First-principles data

r2SCAN+rVV10 run on Nb3CoAl3Ge2 in P-62m finished: unit cell volume = 135.4 Å³, number of atoms in the cell = 9